DFT results

PBEsol+DMFT predicts that TiCo2Ga in Fm-3m (+3% biaxial strain in the (001) plane) has an electronic heat capacity coefficient γ of 18.552 mJ/(mol K²).
PBEsol+DMFT predicts that VZrTiTe6 in Cm (+1.6% biaxial strain in the (001) plane, other dimensions held) has an electronic heat capacity coefficient γ of 57.213 mJ/(mol K²).
PBEsol+DMFT predicts that PdNiIn2 in Fm-3m has an electronic heat capacity coefficient γ of 4.300 mJ/(mol K²).
PBEsol+DMFT predicts that Sc3CoPt2 in P4/mmm (at 4 GPa) has an electronic heat capacity coefficient γ of 14.274 mJ/(mol K²).
PBEsol+DMFT gives AlZnRhIr in F-43m (-1.6% biaxial strain in the (110) plane) an electronic heat capacity coefficient γ of 2.364 mJ/(mol K²).
PBEsol+DMFT gives TaW4MoN6 in P-6m2 (+1.5% biaxial strain in the (11-20) plane) an electronic heat capacity coefficient γ of 14.70 mJ/(mol K²).
PBEsol+DMFT predicts that TiV3S5Te3 in P3m1 has an electronic heat capacity coefficient γ of 67.27 mJ/(mol K²).
PBEsol+DMFT predicts that Au2CoLa5(010) in Pbam (18.6 Å film) has an electronic heat capacity coefficient γ of 20.144 mJ/(mol K²).
PBEsol+DMFT gives Cu3Ni2Pt in R-3m an electronic heat capacity coefficient γ of 29.544 mJ/(mol K²).
PBEsol+DMFT gives the (001) surface of Ni3P in Cmcm (9.9 Å film) an electronic heat capacity coefficient γ of 7.072 mJ/(mol K²).
PBEsol+DMFT predicts that RuSrAs in P4/nmm has an electronic heat capacity coefficient γ of 5.322 mJ/(mol K²).
PBEsol+DMFT predicts that a (0001) film of HfTa2Nb2 (about 10 Å thick (on the ordered crystal's own axes)) has an electronic heat capacity coefficient γ of 15.950 mJ/(mol K²).
PBEsol+DMFT gives VTe2 in P-3m1 an electronic heat capacity coefficient γ of 21.573 mJ/(mol K²).
PBEsol+DMFT gives WNb3O8 in Pm-3m (+2.4% uniaxial strain along [111], other dimensions held) an electronic heat capacity coefficient γ of 119.47 mJ/(mol K²).
PBEsol+DMFT gives AlIrFeNb(110) in F-43m (6.4 Å film) an electronic heat capacity coefficient γ of 14.680 mJ/(mol K²).
PBEsol+DMFT gives Pt4TiZr2Si4 in Immm (-1.2% uniaxial strain along [010]) an electronic heat capacity coefficient γ of 7.40 mJ/(mol K²).
PBEsol+DMFT predicts that PdTiZr(001) in P4/nmm (10.5 Å film) has an electronic heat capacity coefficient γ of 18.030 mJ/(mol K²).
PBEsol+DMFT gives SnTi5 in Cmmm an electronic heat capacity coefficient γ of 17.184 mJ/(mol K²).
PBEsol+DMFT gives Zn2Rh4TiGe in P4/mmm an electronic heat capacity coefficient γ of 6.568 mJ/(mol K²).
PBEsol+DMFT gives Co2Mo in Immm (+1% biaxial strain in the (001) plane) an electronic heat capacity coefficient γ of 22.086 mJ/(mol K²).
PBEsol+DMFT gives CoW in P4/mmm an electronic heat capacity coefficient γ of 3.142 mJ/(mol K²).
PBEsol+DMFT predicts that Sc3Ru2Tl in P4/mmm has an electronic heat capacity coefficient γ of 7.206 mJ/(mol K²).
PBEsol+DMFT predicts that Al7Nb4Ta2 in R-3m has an electronic heat capacity coefficient γ of 23.23 mJ/(mol K²).
PBEsol+DMFT predicts that VWC2 in R-3m has an electronic heat capacity coefficient γ of 5.700 mJ/(mol K²).
PBEsol+DMFT gives a thin (010)-oriented layer of CoIr (about 8 Å thick ({0001} on the underlying hexagonal axes), with Ni for the outermost Co) an electronic heat capacity coefficient γ of 12.204 mJ/(mol K²).
PBEsol+DMFT predicts that Hf2Mn3Fe in R-3m (+0.75% biaxial strain in the (10-10) plane) has an electronic heat capacity coefficient γ of 50.172 mJ/(mol K²).
PBEsol+DMFT predicts that ordered RuAl1.75In1.25 in Cm has an electronic heat capacity coefficient γ of 0.916 mJ/(mol K²).
PBEsol+DMFT gives Cu2AgAlNi12 in P-1 (+3% biaxial strain in the (010) plane) an electronic heat capacity coefficient γ of 176.6 mJ/(mol K²).
PBEsol+DMFT gives VNbTaN3 in P3m1 (+1.5% biaxial strain in the (0001) plane) an electronic heat capacity coefficient γ of 1.164 mJ/(mol K²).
PBEsol+DMFT predicts that NbTa5C3 in P3m1 has an electronic heat capacity coefficient γ of 4.635 mJ/(mol K²).
PBEsol+DMFT predicts that W2TiC2 in Immm has an electronic heat capacity coefficient γ of 5.210 mJ/(mol K²).
PBEsol+DMFT predicts that NiGaSn2O6 in R3 has an electronic heat capacity coefficient γ of 14.90 mJ/(mol K²).